{"formula": "anti-CdCl2-type Cs2O", "sg": "No. 166", "case": "Cs-site Ba (Ba_{Cs})", "xc": "r2SCAN+rVV10 with HSE06 band edges", "remark": "further charges may be stable", "(1+/0) thermodynamic transition level above the valence band edge [eV]": 2.06}
{"formula": "rhombohedral Na3SmBr6", "sg": "No. 148", "case": "vacancy on the Br sublattice (V_{Br})", "xc": "DD-RSH-CAM", "remark": "4f levels left out", "(1+/0) thermodynamic transition level above the valence band edge [eV]": 5.75, "(1+/0) thermodynamic transition level below the conduction band edge [eV]": 1.67, "(0/1−) thermodynamic transition level above the valence band edge [eV]": 6.31, "(0/1−) thermodynamic transition level below the conduction band edge [eV]": 1.12}
{"formula": "zinc-blende Ge0.5Si0.5", "case": "Si-site In (In_{Si})", "xc": "r2SCAN with HSE06 band edges", "(0/1−) thermodynamic transition level above the valence band edge [eV]": 0.15, "(0/1−) thermodynamic transition level below the conduction band edge [eV]": 0.94}
{"formula": "hexagonal La2O3", "sg": "P-3m1", "case": "N on O's site next to Y on La's site", "xc": "PBE0", "(0/1−) thermodynamic transition level above the valence band edge [eV]": 2.76}
{"formula": "MgB12C2", "sg": "Imma", "case": "Al on C's site", "xc": "r2SCAN with HSE06 band edges", "(3+/2+) thermodynamic transition level above the valence band edge [eV]": 0.45, "(3+/2+) thermodynamic transition level below the conduction band edge [eV]": 2.49, "(2+/1+) thermodynamic transition level above the valence band edge [eV]": 0.78, "(2+/1+) thermodynamic transition level below the conduction band edge [eV]": 2.16}
{"formula": "wurtzite GaN", "sg": "No. 186", "case": "defect pair of a native N interstitial and Ga-site Mn (N_{i}–Mn_{Ga})", "xc": "DFT-r2SCAN", "(2+/1+) thermodynamic transition level above the valence band edge [eV]": 0.37, "(1+/0) thermodynamic transition level above the valence band edge [eV]": 0.68, "(0/1−) thermodynamic transition level above the valence band edge [eV]": 2.09}
{"formula": "rhombohedral ScSb3Te6", "sg": "No. 166", "case": "H interstitial defect (H_{i})", "xc": "r2SCAN+rVV10 with HSE06 band edges", "(1+/1−) thermodynamic transition level above the valence band edge [eV]": 0.65, "(1+/1−) thermodynamic transition level below the conduction band edge [eV]": 0.33}
{"formula": "orthorhombic-I HfO2", "sg": "No. 61", "case": "Hf-site Ni (Ni_{Hf})", "xc": "r2SCAN with HSE06 band edges", "remark": "further charges may be stable", "(0/1−) thermodynamic transition level above the valence band edge [eV]": 1.35, "(0/1−) thermodynamic transition level below the conduction band edge [eV]": 4.62, "(1−/2−) thermodynamic transition level above the valence band edge [eV]": 1.84, "(1−/2−) thermodynamic transition level below the conduction band edge [eV]": 4.13}
{"formula": "orthorhombic Y2Se3", "sg": "No. 70", "case": "Se-site F (F_{Se}), site multiplicity 32, Wyckoff letter h, frac. coords 0.12 0.37 0.21", "xc": "DD-RSH-CAM", "(1+/0) thermodynamic transition level above the valence band edge [eV]": 2.40, "(1+/0) thermodynamic transition level below the conduction band edge [eV]": 0.03}
{"formula": "monoclinic InNbO4", "sg": "No. 12", "case": "vacancy on the O sublattice (V_{O}), atomic position 4i: 0.13, 0, 0.99", "xc": "DD-RSH-CAM", "(2+/0) thermodynamic transition level above the valence band edge [eV]": 4.02, "(2+/0) thermodynamic transition level below the conduction band edge [eV]": 2.47, "(0/1−) thermodynamic transition level above the valence band edge [eV]": 4.64, "(0/1−) thermodynamic transition level below the conduction band edge [eV]": 1.86}
{"formula": "α-AlF3", "case": "H interstitial defect (H_{i})", "xc": "r2SCAN with HSE06 band edges", "(1+/0) thermodynamic transition level above the valence band edge [eV]": 6.64, "(1+/0) thermodynamic transition level below the conduction band edge [eV]": 3.87, "(0/1−) thermodynamic transition level above the valence band edge [eV]": 8.02, "(0/1−) thermodynamic transition level below the conduction band edge [eV]": 2.49}
{"formula": "kesterite Cu2ZnSnSe4", "sg": "I-4", "case": "Cu on Zn's site", "xc": "r2SCAN with HSE06 band edges", "(0/1−) thermodynamic transition level above the valence band edge [eV]": 0.03, "(0/1−) thermodynamic transition level below the conduction band edge [eV]": 0.75}
{"formula": "monoclinic Zr5Ti7O24", "sg": "No. 7", "case": "Zr-site vanadium, Wyckoff position 2a (0, 0.08, 0)", "xc": "DFT-HSE06", "(1+/0) thermodynamic transition level above the valence band edge [eV]": 2.34, "(1+/0) thermodynamic transition level below the conduction band edge [eV]": 2.50, "(0/1−) thermodynamic transition level above the valence band edge [eV]": 3.07, "(0/1−) thermodynamic transition level below the conduction band edge [eV]": 1.76, "(1−/2−) thermodynamic transition level above the valence band edge [eV]": 4.53, "(1−/2−) thermodynamic transition level below the conduction band edge [eV]": 0.30}
{"formula": "tetragonal ordered Mg0.5Hg0.25Zn0.25Se", "sg": "No. 121", "case": "Mg-site Li (Li_{Mg})", "xc": "r2SCAN+rVV10 with HSE06 band edges", "(0/1−) thermodynamic transition level above the valence band edge [eV]": 0.45, "(0/1−) thermodynamic transition level below the conduction band edge [eV]": 1.69}
{"formula": "tetragonal AgCuCdSiSe4", "sg": "No. 82", "case": "vacancy on the Ag sublattice (V_{Ag})", "xc": "r2SCAN with HSE06 band edges", "(0/1−) thermodynamic transition level above the valence band edge [eV]": 0.07, "(0/1−) thermodynamic transition level below the conduction band edge [eV]": 1.30}
{"formula": "orthorhombic LaTmO3", "sg": "No. 62", "case": "native O interstitial (O_{i})", "xc": "DFT-HSE06", "remark": "4f levels left out", "(2+/1+) thermodynamic transition level above the valence band edge [eV]": 0.08, "(2+/1+) thermodynamic transition level below the conduction band edge [eV]": 6.37, "(1+/0) thermodynamic transition level above the valence band edge [eV]": 0.37, "(1+/0) thermodynamic transition level below the conduction band edge [eV]": 6.08, "(0/2−) thermodynamic transition level above the valence band edge [eV]": 2.24, "(0/2−) thermodynamic transition level below the conduction band edge [eV]": 4.21}
{"formula": "Ba2SrAs4", "sg": "Fdd2", "case": "Si on As's site, site 16b at 0.08 0 0.01", "xc": "DFT-HSE06", "(1+/0) thermodynamic transition level above the valence band edge [eV]": 0.28, "(1+/0) thermodynamic transition level below the conduction band edge [eV]": 0.90, "(0/1−) thermodynamic transition level above the valence band edge [eV]": 0.75, "(0/1−) thermodynamic transition level below the conduction band edge [eV]": 0.43}
{"formula": "Sr2VN3", "sg": "C2/c", "case": "C on N's site, site 4e at 0 0.55 0.25", "xc": "DFT-HSE06", "(1+/0) thermodynamic transition level above the valence band edge [eV]": 0.46, "(1+/0) thermodynamic transition level below the conduction band edge [eV]": 2.08, "(0/1−) thermodynamic transition level above the valence band edge [eV]": 0.86, "(0/1−) thermodynamic transition level below the conduction band edge [eV]": 1.67}
{"formula": "cubic CdSc2Se4", "sg": "No. 227", "case": "vacancy on the Sc sublattice (V_{Sc})", "xc": "r2SCAN+rVV10 with HSE06 band edges", "remark": "further charges may be stable", "(2+/1+) thermodynamic transition level above the valence band edge [eV]": 0.19, "(2+/1+) thermodynamic transition level below the conduction band edge [eV]": 1.17, "(1+/2−) thermodynamic transition level above the valence band edge [eV]": 0.64, "(1+/2−) thermodynamic transition level below the conduction band edge [eV]": 0.72, "(2−/3−) thermodynamic transition level above the valence band edge [eV]": 0.83, "(2−/3−) thermodynamic transition level below the conduction band edge [eV]": 0.53}
{"formula": "gamma-TeO2", "sg": "No. 19", "case": "O-site F (F_{O}), Wyckoff position 4a (0.17, 0.25, 0.22)", "xc": "DD-RSH-CAM", "(1+/1−) thermodynamic transition level above the valence band edge [eV]": 3.49, "(1+/1−) thermodynamic transition level below the conduction band edge [eV]": 1.68}
{"formula": "GaAlSb2", "sg": "P-4m2", "case": "interstitial H", "xc": "DFT-HSE06", "(1+/1−) thermodynamic transition level above the valence band edge [eV]": 0.58, "(1+/1−) thermodynamic transition level below the conduction band edge [eV]": 0.52}
{"formula": "diamond (C)", "case": "lattice vacancy (V_{C})", "xc": "DD-RSH-CAM", "(1−/2−) thermodynamic transition level above the valence band edge [eV]": 5.12, "(1−/2−) thermodynamic transition level below the conduction band edge [eV]": 0.46}
{"formula": "K4ZnAs2", "sg": "R-3m", "case": "Li on Zn's site", "xc": "r2SCAN+rVV10 with HSE06 band edges", "remark": "further charges may be stable", "(0/1−) thermodynamic transition level above the valence band edge [eV]": 1.01, "(0/1−) thermodynamic transition level below the conduction band edge [eV]": 0.42}
{"formula": "monoclinic Cu3GaAl2Se6", "sg": "No. 5", "case": "Ga-site Si (Si_{Ga})", "xc": "r2SCAN with HSE06 band edges", "remark": "further charges may be stable", "(1+/1−) thermodynamic transition level above the valence band edge [eV]": 1.69, "(1+/1−) thermodynamic transition level below the conduction band edge [eV]": 0.23}
{"formula": "monoclinic ordered Hg0.5Zn0.5S", "sg": "No. 8", "case": "native S interstitial (S_{i})", "xc": "DFT-HSE06", "(2+/0) thermodynamic transition level above the valence band edge [eV]": 0.72, "(2+/0) thermodynamic transition level below the conduction band edge [eV]": 0.80}
{"formula": "B-Ta2O5", "case": "Ta-site B (B_{Ta})", "xc": "DD-RSH-CAM", "(4+/3+) thermodynamic transition level above the valence band edge [eV]": 1.08, "(4+/3+) thermodynamic transition level below the conduction band edge [eV]": 4.62}
{"formula": "chalcopyrite AgGaS2", "sg": "No. 122", "case": "Ga-site Mg (Mg_{Ga})", "xc": "r2SCAN with HSE06 band edges", "remark": "further charges may be stable", "(0/1−) thermodynamic transition level above the valence band edge [eV]": 0.42, "(0/1−) thermodynamic transition level below the conduction band edge [eV]": 1.82}
{"formula": "monoclinic Mg2NbN3", "sg": "No. 15", "case": "vacancy on the N sublattice (V_{N}), 8f site, fractional coordinates 0.16, 0.43, 0.07", "xc": "DFT-HSE06", "remark": "further charges may be stable", "(3+/2+) thermodynamic transition level above the valence band edge [eV]": 0.40, "(3+/2+) thermodynamic transition level below the conduction band edge [eV]": 1.90, "(2+/1+) thermodynamic transition level above the valence band edge [eV]": 0.90, "(2+/1+) thermodynamic transition level below the conduction band edge [eV]": 1.41}
{"formula": "rutile GeO2", "sg": "P42/mnm", "case": "F on O's site next to N on O's site", "xc": "DFT-HSE06", "remark": "F_O–N_O(+6) may not be converged; F_O–N_O(+4) may not be converged; the host may rearrange around F_O–N_O(+6)", "(6+/4+) thermodynamic transition level above the valence band edge [eV]": 0.04, "(6+/4+) thermodynamic transition level below the conduction band edge [eV]": 3.70}
{"formula": "monoclinic PdGeSeS2", "sg": "No. 12", "case": "Pd-site Gd (Gd_{Pd})", "xc": "DFT-HSE06", "remark": "4f levels left out", "(1+/0) thermodynamic transition level above the valence band edge [eV]": 1.61, "(1+/0) thermodynamic transition level below the conduction band edge [eV]": 0.43}
{"formula": "monoclinic BaTe2F10", "sg": "No. 15", "case": "H interstitial defect (H_{i})", "xc": "DFT-HSE06", "(1+/1−) thermodynamic transition level above the valence band edge [eV]": 4.10, "(1+/1−) thermodynamic transition level below the conduction band edge [eV]": 2.46}
{"formula": "trigonal RhSF", "sg": "No. 156", "case": "S-site Br (Br_{S})", "xc": "DFT-HSE06", "(1+/0) thermodynamic transition level above the valence band edge [eV]": 1.28, "(1+/0) thermodynamic transition level below the conduction band edge [eV]": 0.76, "(0/1−) thermodynamic transition level above the valence band edge [eV]": 1.91, "(0/1−) thermodynamic transition level below the conduction band edge [eV]": 0.14}